* LaIr2GeAs [P4/nmm]: r²SCAN E_hull 0.0 meV/atom, cohesion energy 5.89 eV/atom, density of states at the Fermi level 0.34 per eV per atom, band value of the electronic specific heat coefficient 4.05 mJ/(mol K²), crystal density 11.87 g/cm³, formation energy E_f calculated with spin–orbit coupling (SOC) -0.895 eV/atom